First-principles data

Q: What does HSE06 give for Na7Sr8Mn8CuH48 (Imm2)?
A: The energy of formation is -0.2 eV/atom.

Task: estimate the r2SCAN result for TiNbSbO6 (#14).
Answer: energy of formation -2.6 eV/atom

Task: estimate the r2SCAN result for AuAg2In (#123).
Answer: energy of formation -0.1 eV/atom

Q: What does r2SCAN give for KIr4Si4 (P4/mmm)?
A: The energy of formation is -0.5 eV/atom.

Task: estimate the r2SCAN result for TlTaO3 (#14).
Answer: energy of formation -2.5 eV/atom

Q: What does PBEsol give for Ga2Al4P3Bi3 (#115)?
A: The energy of formation is -0.1 eV/atom.

Q: What does r2SCAN give for Ti3TaCo4Al4 (#25)?
A: The energy of formation is -0.2 eV/atom.

Task: estimate the r2SCAN result for Mg4MnPd15 (#123).
Answer: energy of formation -0.4 eV/atom

Task: estimate the r2SCAN+U result for CsCeCu2Cl8 (#12).
Answer: energy of formation -1.6 eV/atom

Task: estimate the HSE06 result for ZrNbMoCu (F-43m).
Answer: energy of formation 0.0 eV/atom

Q: What does PBEsol give for In6N2P3As (#156)?
A: The energy of formation is 0.0 eV/atom.

Q: What does r2SCAN give for SrLaNi8B2 (#191)?
A: The energy of formation is -0.3 eV/atom.

Q: What does r2SCAN+rVV10 give for MgSn5Br12 (C2/m)?
A: The energy of formation is -0.9 eV/atom.

Q: What does r2SCAN give for Ag3VS4 (#215)?
A: The energy of formation is -0.5 eV/atom.

Q: What does r2SCAN+rVV10 give for Sr3SeS2 (P-3m1)?
A: The energy of formation is -2.5 eV/atom.

Task: estimate the r2SCAN result for ScAgSb2 (#129).
Answer: energy of formation -0.5 eV/atom